Computed values

PET-OMat-S+D3(BJ) (machine-learned potential) predicts that Na2ThBr3Cl3 (space group P31m, no. 157) has a volume of the unit cell (9 atoms) of 273.4 Å³.
DFT-PBE gives cadmium monosulfide (space group P63mc, no. 186) a unit-cell volume of 209.4 Å³, a number of formula units Z of 4 and a volume per atom of 26.18 Å³.